compound  symmetry  case  theory  remark  result
InAlO3  Pnma  interstitial H  a hydrogen-like model (on r2SCAN's band mass)  a hydrogen-like estimate  depth of the donor charge transition level from the CBM 0.01 eV; deepest defect transition level, from the nearer of the VBM and CBM 0.01 eV
2H-silicon carbide  -  substitutional cobalt impurity at the silicon site  r2SCAN, against HSE06's band edges  -  depth of the donor charge transition level from the CBM 1.92 eV; acceptor ionization energy ΔEA from the valence band edge 1.66 eV; deepest defect transition level, from the nearer of the VBM and CBM 1.51 eV
Be2Si2AsP3  C2  interstitial gallium  a hydrogen-like model (on r2SCAN's band mass)  a hydrogen-like estimate  depth of the donor charge transition level from the CBM 0.05 eV
In4GeS4  Pa-3  substitutional nitrogen impurity at the sulfur site  r2SCAN, against HSE06's band edges  -  depth of the donor charge transition level from the CBM 1.91 eV; acceptor ionization energy ΔEA from the valence band edge 1.13 eV; deepest defect transition level, from the nearer of the VBM and CBM 0.89 eV
Ca3Al2Ge3O12 garnet  -  interstitial gold  a hydrogen-like model (on r2SCAN's band mass)  a hydrogen-like estimate  depth of the donor charge transition level from the CBM 0.06 eV
monoclinic lutetia  C2/m  interstitial sodium  a hydrogen-like model (on r2SCAN's band mass)  a hydrogen-like estimate  depth of the donor charge transition level from the CBM 0.03 eV; deepest defect transition level, from the nearer of the VBM and CBM 0.03 eV
magnesium metavanadate  C2/m  substitutional zirconium impurity at the vanadium site  r2SCAN, against HSE06's band edges  -  depth of the donor charge transition level from the CBM 2.53 eV; acceptor ionization energy ΔEA from the valence band edge 1.69 eV; deepest defect transition level, from the nearer of the VBM and CBM 1.69 eV; defect-related photoluminescence (PL) peak energy 1.95 eV; classical capture barrier height in the configuration coordinate diagram 1.23 eV
perovskite zinc metagermanate  Pnma  substitutional iron impurity at the germanium site  r2SCAN, against HSE06's band edges  -  depth of the donor charge transition level from the CBM 2.30 eV; acceptor ionization energy ΔEA from the valence band edge 1.94 eV; deepest defect transition level, from the nearer of the VBM and CBM 1.94 eV
Wadsley–Roth Nb12WO33  -  substitutional manganese impurity at the niobium site  r2SCAN, against HSE06's band edges  -  depth of the donor charge transition level from the CBM 2.74 eV; acceptor ionization energy ΔEA from the valence band edge 1.53 eV; deepest defect transition level, from the nearer of the VBM and CBM 1.53 eV; defect-related photoluminescence (PL) peak energy 0.99 eV; classical capture barrier height in the configuration coordinate diagram 0.27 eV
Bi2OS2  P4/nmm  interstitial lithium  a hydrogen-like model (on r2SCAN+rVV10's band mass)  a hydrogen-like estimate  depth of the donor charge transition level from the CBM 0.00 eV; deepest defect transition level, from the nearer of the VBM and CBM 0.00 eV
TiSnO4  Cmmm  Mn on Ti's site  r2SCAN, against HSE06's band edges  -  depth of the donor charge transition level from the CBM 3.32 eV; acceptor ionization energy ΔEA from the valence band edge 2.50 eV; deepest defect transition level, from the nearer of the VBM and CBM 0.90 eV
Ag2Al2SeS3  C2  P on S's site  r2SCAN, against HSE06's band edges  -  depth of the donor charge transition level from the CBM 2.87 eV; deepest defect transition level, from the nearer of the VBM and CBM 1.46 eV; acceptor transition level of the dopant relative to the valence-band maximum 1.46 eV
zinc aluminate spinel  Fd-3m  interstitial silver  r2SCAN, against HSE06's band edges  -  depth of the donor charge transition level from the CBM 1.05 eV; deepest defect transition level, from the nearer of the VBM and CBM 1.28 eV
MgGeSb2  I-42d  substitutional palladium impurity at the germanium site  r2SCAN+rVV10, against HSE06's band edges  -  depth of the donor charge transition level from the CBM 0.82 eV; acceptor ionization energy ΔEA from the valence band edge 0.39 eV; deepest defect transition level, from the nearer of the VBM and CBM 0.39 eV